At the SevenNet-l3i5 (machine-learned potential) level, FeN (I4/mmm) shows a highest phonon frequency at q = 0 for the cell used in the calculation of 223.9 cm-1.
According to EAM (force field), NiPd$_7$Al$_8$ (R3) has a highest phonon frequency at q = 0 for the cell used in the calculation of 300.6 cm-1 and an enthalpy of mixing ΔH$_{mix}$ from the P213 end members PdAl and NiAl of 0.430 meV atom⁻¹.
At the DFT (r2SCAN) level, LiAlTe2 (P3m1) shows a highest phonon frequency at q = 0 for the cell used in the calculation of 361.4 cm-1.
At the DFT (PBEsol) level, ordered ZnSe$_{0.75}$S$_{0.25}$ (P$\bar{4}$3m) shows a highest phonon frequency at q = 0 for the cell used in the calculation of 286.8 cm-1 and an enthalpy of mixing ΔH$_{mix}$ from the F$\bar{4}$3m end members ZnS and ZnSe of 7.294 meV atom⁻¹.
At the MACE-MPA-0 (machine-learned potential) level, Ni$_5$Ru$_3$Si$_{12}$ (C222) shows a highest phonon frequency at q = 0 for the cell used in the calculation of 466.5 cm-1.
According to DFT (r2SCAN), BaCdAu2Zn (F222) has a highest phonon frequency at q = 0 for the cell used in the calculation of 139.6 cm-1.
At the MACE-MPA-0 (machine-learned potential) level, TiSe (P$\bar{6}$m2) shows a highest phonon frequency at q = 0 for the cell used in the calculation of 217.9 cm-1.
At the PET-MAD-S 1.6 (machine-learned potential) level, RbPbSbBr$_5$Cl (P1) shows a highest phonon frequency at q = 0 for the cell used in the calculation of 197.3 cm-1 and an enthalpy of mixing ΔH$_{mix}$ from the P312 end members RbPbSbCl$_6$ and RbPbSbBr$_6$ of -0.937 meV atom⁻¹.
At the DFT (LDA) level, SrCa3Hg2Ge2 (P-4m2) shows a highest phonon frequency at q = 0 for the cell used in the calculation of 206.7 cm-1 and an enthalpy of mixing ΔH$_{mix}$ from the Fm$\bar{3}$m end members Sr$_2$HgGe and Ca$_2$HgGe of 8.019 meV atom⁻¹.
At the PET-OMAD-S (machine-learned potential) level, NbIrCuAl (P$\bar{4}$3m) shows a highest phonon frequency at q = 0 for the cell used in the calculation of 333.3 cm-1 and an E − E(F$\bar{4}$3m ordering) of 31.55 meV atom⁻¹.
According to hybrid DFT (HSE06), BaGa$_2$Se$_4$ (Cccm) has a highest phonon frequency at q = 0 for the cell used in the calculation of 291.6 cm-1.
According to hybrid DFT (HSE06), Nb$_4$Co$_4$Ga$_2$BiSb (I$\bar{4}$) has a highest phonon frequency at q = 0 for the cell used in the calculation of 296.5 cm-1 and an enthalpy of mixing ΔH$_{mix}$ from the I$\bar{4}$2d end members Nb$_2$Co$_2$GaSb and Nb$_2$Co$_2$GaBi of 1.733 meV atom⁻¹.
According to DFT (r2SCAN), LaSi2Sb (P4/mmm) has a highest phonon frequency at q = 0 for the cell used in the calculation of 219.7 cm-1.
According to MACE-MPA-0 (machine-learned potential), IrPtRh$_2$ (P2/m) has a highest phonon frequency at q = 0 for the cell used in the calculation of 215.9 cm-1 and an enthalpy of mixing ΔH$_{mix}$ from the R$\bar{3}$m end members IrRh and PtRh of 24.96 meV atom⁻¹.